Simulation summary

Compound; Space group; Functional; Result
La2CuAgSi2; P-6m2; r2SCAN meta-GGA; unit cell volume (6 atoms) 135.9 Å³
CaAgAuIn intermetallic; F-43m, cubic; r2SCAN meta-GGA; unit cell volume (Z = 4) 340.3 Å³